Computed values

CsICl2 (R-3m) | MACE-MPA-0 (machine-learned potential) | unit-cell volume (hexagonal axes): 469.1 Å³ | number of formula units Z: 3
RuCuBi2O6 (R3, #146) | HISS (remark: not the ground state; doubtful) | volume of the unit cell (hexagonal axes): 403.2 Å³ | number of atoms in the cell: 30 | volume per atom: 13.44 Å³